Simulation summary

We ran r2SCAN meta-GGA on Cu2Pd5La2 (P4/mmm) and found that its bulk modulus B is 115 GPa.